DFT results

With HSE06, we obtain for F1 H6 N2 Rb1 [C2/c] a calculated min. direct gap of 6.13 eV and a calculated SOC-corrected band gap of 6.13 eV.
With HSE06, we obtain for C24H28N2 [P-1] a calculated min. direct gap of 2.52 eV and a calculated SOC-corrected band gap of 2.33 eV.
With r2SCAN, we obtain for Al1 B1 Ca1 Ni3 [P6/mmm] a bulk modulus B0 of 136 GPa.
Calculations on Ba1 Ca1 Ge2 Ni3 [Pmma] with r2SCAN yield an atomic volume of 20.0 Å³ per atom.
With HSE06 with spin–orbit coupling, we obtain for electrons in BaAg2ZrS4 [I222] a thermopower S with 1e+18 carriers/cm³ at room temperature of -510 uV/K, a thermopower S with 1e+19 carriers/cm³ at room temperature of -314 uV/K, a thermopower S with 1e+20 carriers/cm³ at room temperature of -138 uV/K and a thermopower S with 1e+21 carriers/cm³ at room temperature of -46 uV/K.
Calculations on Ga1 O6 Sb1 Zn2 [R3] with HSE06 yield a calculated bandgap energy of 3.43 eV.
Calculations on Ga2 Mn3 O8 [C2/m] (temperature: 300) with HSE06 yield a relative weight of the four-phonon channel in the scattering of phonons that carry heat, from HSE06-based Boltzmann transport at room temperature of 10.6 % and a Λ at κ_cum/κL = 0.5 (HSE06 phonon BTE, 300 K) of 58.6 nm.
Calculations on KRh5P3 [P4/nmm] with r2SCAN yield a calculated bandgap energy of 0.00 eV.
With r²SCAN+rVV10, we obtain for Pd2 Te3 [Pmmn] a calculated min. direct gap of 0.63 eV and a calculated SOC-corrected band gap of 0.31 eV.
With SevenNet-0 (machine-learned potential), we obtain for As1 Ga2 In3 P4 [Imm2] (-1.5% (001) biaxial strain) an atomic volume of 24.2 Å³ per atom.
With PBEsol, we obtain for S1 Se1 Zn2 [I4_1/amd] an atomic volume of 17.1 Å³ per atom.
Calculations on Cu1 Li2 O7 P2 [C2/c] with r2SCAN yield a one-dimensional r.m.s. amplitude of vibration of lithium atoms at 0 K of 0.082 Å, a one-dimensional r.m.s. amplitude of vibration of copper atoms at 0 K of 0.045 Å, a one-dimensional r.m.s. amplitude of vibration of phosphorus atoms at 0 K of 0.042 Å and a one-dimensional r.m.s. amplitude of vibration of oxygen atoms at 0 K of 0.061 Å.
Calculations on Ac1 K1 Li2 Sb2 [P-3m1] with r²SCAN+rVV10 yield a magnitude of CQ(Sb) of 32.8 MHz and a maximum antimony nuclear quadrupole resonance (NQR) frequency of 9.83 MHz.
Calculations on Ag2 Pd7 Y3 [R-3m] with r2SCAN yield a calculated bandgap energy of 0.00 eV.
With r2SCAN, we obtain for inverse spinel Mg2SnO4 [Imma] a frequency-pressure slope of the highest phonon mode of 5.1 cm-1/GPa, a Gruneisen parameter of the highest phonon mode of 1.13, a lowest mode Grüneisen constant from 50 cm-1 upwards of -0.5 and a bulk modulus (K) of 146 GPa.
With r²SCAN+rVV10, we obtain for K4 P2 S9 V1 [Pna2_1] a principal EFG component Vzz at the V site of 7.92 ×10²¹ V/m², an electric field gradient asymmetry η at the vanadium nucleus of 0.04, a magnitude of CQ(V) of 9.96 MHz and a maximum vanadium nuclear quadrupole resonance (NQR) frequency of 2.13 MHz.